Simulation summary

With MS2, we obtain for Ti₃Sn (Pm3̄m, No. 221) a volume of the conventional unit cell of 70.64 Å³, a number of atoms in the cell of 4 and a volume per atom of 17.66 Å³.
With PBE, we obtain for BaHgO₂ (R3̄m, No. 166) a volume of the conventional unit cell (hexagonal axes, Z = 3) of 300.4 Å³ and a volume per atom of 25.03 Å³.
With HSE12s, we obtain for NiCo₂In₃ (P4/mmm, No. 123) (remark: doubtful) a volume of the conventional unit cell of 100.3 Å³ and a number of atoms in the cell of 6.
Calculations on K₂PtSe₂ (Immm, No. 71) with LDA yield a volume of the conventional unit cell (Z = 2) of 250.1 Å³.